Calculated properties

Task: estimate the r2SCAN result for calcium disilicide (CaSi2) in P4332.
Answer: mean atoms-in-molecules (AIM) charge on Ca 1.40 e and mean atoms-in-molecules (AIM) charge on Si -0.70 e